Computed values

formula & space group & method & result \\
\hline
AlF$_3$ & Im$\bar{3}$ & r2SCAN & mean phonon frequency ⟨ω⟩ for Al atoms 467 cm⁻¹; mean phonon frequency ⟨ω⟩ for F atoms 359 cm⁻¹ \\
Cu2FeSiS4 & Pmn21 & r2SCAN & mean phonon frequency ⟨ω⟩ for Cu atoms 121 cm⁻¹; mean phonon frequency ⟨ω⟩ for Fe atoms 168 cm⁻¹; mean phonon frequency ⟨ω⟩ for Si atoms 376 cm⁻¹; mean phonon frequency ⟨ω⟩ for S atoms 282 cm⁻¹ \\
layered hexagonal MgMoN$_2$ & - & r2SCAN & mean phonon frequency ⟨ω⟩ for Mg atoms 346 cm⁻¹; mean phonon frequency ⟨ω⟩ for Mo atoms 299 cm⁻¹; mean phonon frequency ⟨ω⟩ for N atoms 589 cm⁻¹ \\
Hg$_2$GeSe$_4$ & I$\bar{4}$ & r²SCAN+rVV10 & mean phonon frequency ⟨ω⟩ for Hg atoms 59 cm⁻¹; mean phonon frequency ⟨ω⟩ for Ge atoms 198 cm⁻¹; mean phonon frequency ⟨ω⟩ for Se atoms 145 cm⁻¹ \\
Sr$_2$VO$_3$(PO$_4$) & Cm & r2SCAN & mean phonon frequency ⟨ω⟩ for Sr atoms 135 cm⁻¹; mean phonon frequency ⟨ω⟩ for V atoms 424 cm⁻¹; mean phonon frequency ⟨ω⟩ for P atoms 627 cm⁻¹; mean phonon frequency ⟨ω⟩ for O atoms 453 cm⁻¹ \\
HfS$_3$ & P2$_1$/m & r²SCAN+rVV10 & mean phonon frequency ⟨ω⟩ for Hf atoms 133 cm⁻¹; mean phonon frequency ⟨ω⟩ for S atoms 263 cm⁻¹ \\
MoOCl$_3$ & P2$_1$/c & r²SCAN+U+rVV10 & mean phonon frequency ⟨ω⟩ for Mo atoms 214 cm⁻¹; mean phonon frequency ⟨ω⟩ for O atoms 431 cm⁻¹; mean phonon frequency ⟨ω⟩ for Cl atoms 193 cm⁻¹ \\
Ba2Zn2Sb2O & P63/mmc & r²SCAN+rVV10 & mean phonon frequency ⟨ω⟩ for Ba atoms 93 cm⁻¹; mean phonon frequency ⟨ω⟩ for Zn atoms 142 cm⁻¹; mean phonon frequency ⟨ω⟩ for Sb atoms 111 cm⁻¹; mean phonon frequency ⟨ω⟩ for O atoms 326 cm⁻¹ \\
AgPdCrO$_4$ & Imma & r²SCAN+U & mean phonon frequency ⟨ω⟩ for Ag atoms 104 cm⁻¹; mean phonon frequency ⟨ω⟩ for Pd atoms 249 cm⁻¹; mean phonon frequency ⟨ω⟩ for Cr atoms 306 cm⁻¹; mean phonon frequency ⟨ω⟩ for O atoms 464 cm⁻¹ \\
SrIn$_2$ & P6$_3$/mmc & r2SCAN & mean phonon frequency ⟨ω⟩ for Sr atoms 106 cm⁻¹; mean phonon frequency ⟨ω⟩ for In atoms 99 cm⁻¹ \\
PbBAsO$_5$ & P3$_1$ & r2SCAN & mean phonon frequency ⟨ω⟩ for Pb atoms 68 cm⁻¹; mean phonon frequency ⟨ω⟩ for B atoms 802 cm⁻¹; mean phonon frequency ⟨ω⟩ for As atoms 328 cm⁻¹; mean phonon frequency ⟨ω⟩ for O atoms 482 cm⁻¹ \\
BaEu$_2$PtO$_5$ & P$\bar{4}$b2 & r2SCAN & arithmetic mean of the phonon frequencies 251 cm⁻¹; Debye temperature Θ$_D$ based on the mean phonon frequency ⟨ω⟩ 481 K; width of the largest phonon bandgap 207 cm⁻¹; ZPVE 46.7 meV per atom; constant-volume specific heat capacity at 298 K 0.269 J g⁻¹ K⁻¹ \\
VRh & Cmmm & r2SCAN & mean phonon frequency ⟨ω⟩ for V atoms 218 cm⁻¹; mean phonon frequency ⟨ω⟩ for Rh atoms 170 cm⁻¹ \\
InS & R$\bar{3}$m & r²SCAN+rVV10 & mean phonon frequency ⟨ω⟩ for In atoms 119 cm⁻¹; mean phonon frequency ⟨ω⟩ for S atoms 246 cm⁻¹ \\
HgZn2O3 & Fdd2 & r2SCAN & mean phonon frequency ⟨ω⟩ for Hg atoms 67 cm⁻¹; mean phonon frequency ⟨ω⟩ for Zn atoms 177 cm⁻¹; mean phonon frequency ⟨ω⟩ for O atoms 410 cm⁻¹ \\
Ba2IrTaO6 & Fm-3m & r2SCAN & mean phonon frequency ⟨ω⟩ for Ba atoms 115 cm⁻¹; mean phonon frequency ⟨ω⟩ for Ir atoms 186 cm⁻¹; mean phonon frequency ⟨ω⟩ for Ta atoms 186 cm⁻¹; mean phonon frequency ⟨ω⟩ for O atoms 428 cm⁻¹ \\